Simulation summary

## titanium tantalum niobium oxide Ti₂TaNbO₈ in Immm
MACE-MPA-0 (machine-learned potential) results
cell volume: 275.7 Å³
number of formula units Z: 2
volume per atom: 11.49 Å³